Task: estimate the PET-OMat-S (machine-learned potential) result for V4CuZn (space group P4/mmm).
Answer: frequency of the lowest Γ-point optical mode (negative values denote imaginary frequencies) 65.20 cm^-1

Task: estimate the r²SCAN+rVV10 with HSE06 band edges result for a tetragonal Cu2S (100)/tetragonal InGaSb2 (100) [zincblende (110)] heterostructure.
Answer: valence band offset Ev(film) − Ev(substrate) -0.90 eV and conduction band offset Ec(film) − Ec(substrate) 0.31 eV

Q: What does DFT-r2SCAN give for Zn2PaNpO8 (space group C2/m)?
A: The calculated Eg is 0.9 eV.

Task: estimate the DFT-PBEsol result for Mg2Cd2HgTe5 (space group Imm2).
Answer: volume per atom 34 Å3/atom

Task: estimate the r²SCAN+D3(BJ) result for InGaAl3N5 (space group R3m) (remark: doubtful: it includes the strain energy of another functional's geometry).
Answer: heat of formation -1.1 eV per atom

Task: estimate the DFT-r2SCAN result for 1:2 ordered perovskite Ba3CaNb2O9.
Answer: electron density-of-states effective mass 1.1 m0, effective density of states in the conduction band at room temperature 2.9e+19 cm⁻³, splitting between the lowest and second-lowest conduction bands 0.08 eV, mh* 2.5 m0, hole density-of-states effective mass 6.8 m0 and VB effective density of states at room temperature 4.4e+20 cm⁻³

Q: What does r²SCAN with HSE06 band edges give for Tb on La's site in rhombohedral LaOF (space group R-3m) (remark: further charges may be stable)?
A: The zero-phonon transition energy for electron capture by the q = +1 defect is 5.05 eV, the Franck–Condon shift for electron capture at charge +1 is 1.54 eV, the average phonon energy ⟨ħω⟩ for electron trapping at a defect of charge +1 is 45 meV, the lower bound to the Huang-Rhys S factor for electron capture at a centre in charge state +1 is 34.1, the classical barrier height Eb for radiationless electron capture at defect charge +1 is 1.99 eV and the photoluminescence peak energy for radiative recombination of a conduction-band electron with the defect in charge state +1 is 3.50 eV.

Q: What does DFT-r2SCAN give for B3AsO6 (space group C2)?
A: The energy above the ground-state hull is 8 meV per atom, the cohesion energy is 6.06 eV per atom and the crystallographic density Dx is 3.14 g/cm3.

Q: What does DFT-r2SCAN give for CoNiP (space group F-43m)?
A: The interband part of Im ε(ω) at a photon energy of 0.5 eV is 35, the interband part of Im ε(ω) at a photon energy of 1 eV is 35, the interband part of Im ε(ω) at a photon energy of 1.25 eV is 32, the interband part of Im ε(ω) at a photon energy of 1.5 eV is 25 and the interband part of Im ε(ω) at a photon energy of 2 eV is 16.

Q: What does DFT-r2SCAN give for VRuAs (space group F-43m) (remark: signs depend on the cell's orientation)?
A: The piezoelectric constant d14 is -22.0 pC/N.

Task: estimate the DFT-PBEsol result for PtPdAgIn (space group Cmm2).
Answer: volume per atom 16 Å3/atom

Q: What does r²SCAN+U give for SrCu3Cr4O12 (space group Im-3)?
A: The minimum Cu–O interatomic distance is 1.87 Å, the minimum Cr–O interatomic distance is 1.95 Å and the minimum Sr–O interatomic distance is 2.61 Å.

Task: estimate the DFT-r2SCAN result for Na6Mo10O33 (space group P-1).
Answer: calculated direct band gap 3.45 eV

Task: estimate the r²SCAN+U result for FeVF6 (space group R-3).
Answer: electron effective mass in the ab plane 3.7 m0 and electron effective mass along c 3.0 m0

Task: estimate the DFT-PBEsol result for Pd5Hf (space group Cmmm).
Answer: frequency of the lowest Γ-point optical mode (negative values denote imaginary frequencies) 115.3 cm^-1

Q: What does r²SCAN+rVV10 give for AgPdBr3 (space group P-1)?
A: The hole density-of-states effective mass is 4.8 m0, the VB effective density of states at room temperature is 2.6e+20 cm⁻³ and the energy separation between the two highest valence bands is 0.07 eV.